Calculated properties

compound	symmetry	functional	p-type doping limit above the VBM [eV]	n-type doping limit (E_CBM − EF) [eV]
SnCu2SeS2	Cc	the study of doping limits (r²SCAN+rVV10, against HSE06's band edges)	-0.51	-0.34
GaInTeO6	P321	the study of doping limits (r²SCAN, against HSE06's band edges)	1.65	-0.77